Simulation summary

crystal  symmetry  system  functional  remark  ε(3-/4-) − Ev [eV]
β-silicon nitride  #176  carbon incorporated on the silicon sublattice paired with boron incorporated on the silicon sublattice (CSi–BSi)  r²SCAN  some electrons of B_Si–C_Si(-4) may be the host's own; B_Si–C_Si(-4) may not be converged  4.62